DFT results

Cs₃H₅Mn [I4/mcm, #140] | r2SCAN | bulk elastic modulus 12 GPa